vdW-DF2 run on tetragonal W4MoO12 (space group I4/mmm), vanadium-for-tungsten substitution, 1 in every 8 substituted (remark: doubtful: it includes the strain energy of another functional's geometry) finished: substitution energy = -1.23 eV
r2SCAN + SOC run on orthorhombic Ag2GeS3 (space group Imm2) (remark: The undoped crystal's own electrons and holes change the coefficient by 10 μV/K or more up to 10¹⁹ per cm³ at 300 K, up to 10²⁰ at 600 K and up to 10²⁰ at 900 K, and the second set's often at heavier doping and lower temperature too. Those values, of which some even have their sign reversed, hang on the gap, and on giving electrons and holes the same relaxation time. r2SCAN usually makes a gap too narrow. HSE06 gives these bands a gap of 0.80 eV) finished: undoped conductivity over relaxation time (a, 300 K) = 0.17 ×10¹⁸ per Ω m s, undoped conductivity over relaxation time (a, 600 K) = 1.7 ×10¹⁸ per Ω m s, undoped conductivity over relaxation time (a, 900 K) = 5.0 ×10¹⁸ per Ω m s, undoped conductivity over relaxation time (b, 300 K) = 0.058 ×10¹⁸ per Ω m s, undoped conductivity over relaxation time (b, 600 K) = 0.51 ×10¹⁸ per Ω m s, undoped conductivity over relaxation time (b, 900 K) = 1.1 ×10¹⁸ per Ω m s
DFT (r2SCAN) run on orthorhombic MgPtZn (space group Imma) finished: unscreened plasma energy of free electrons = 5.96 eV, least unscreened plasma energy over polarisations = 4.24 eV, lowest plasmon = 12.07 eV, plasmonic quality −ε1/ε2 at 633 nm = 0.78, sunlight absorbed by an opaque piece = 34 %
r2SCAN with HSE06 band edges run on tetragonal AgZn2GaSe4 (space group I-42m), strontium-for-silver substitution finished: transition level above valence band (+1/0) = 1.82 eV, transition level below conduction band (+1/0) = 0.02 eV
HSE06+D3(BJ) run on C2N2S4 (space group P21/c) (remark: doubtful: it includes the strain energy of another functional's geometry) finished: formation energy = 0.33 eV per atom
r2SCAN+rVV10 with HSE06 band edges run on monolayer SnSe on Tl(0001) (remark: this method failed a lab check: a barrier's change between two contacts, against spectra) finished: electron barrier = 0.441 eV, hole barrier = 1.10 eV
r2SCAN+U, at the ground state's structure run on Sr2Mg(BO3)2 (space group C2/m) finished: estimated depth of Ce³⁺'s 5d level below the conduction band = 1.58 eV
DFT (r2SCAN) run on Ta5Al3C (space group P63/mcm) finished: bulk modulus = 198 GPa